Crystal  Space group  System  Method  Result
orthorhombic CaPdO3  Cmcm, No. 63  -  GGA-PBEsol  lowest zone-centre optic mode frequency (negative when imaginary) 132.5 cm⁻¹; direction-averaged CLTE at 300 K 8.254 ppm/°C; Gruneisen gamma at 300 K 1.357; Cp(300 K) 96.35 J/(mol K); 298.15 K entropy 86.60 J/(mol K)
tetragonal Fe3Al5  P4/mmm, No. 123  double counting: fixed, bands: pbesol, kelvin: 600  PBEsol+DMFT at 600 K with a fixed double counting  relative DMFT spectral weight of the magnetic ions at the poorer gap edge (taken as 0 for no gap or a gap set by a wide band) 0.00 %; electronic heat capacity coefficient by DMFT 17.6 mJ/(mol K²)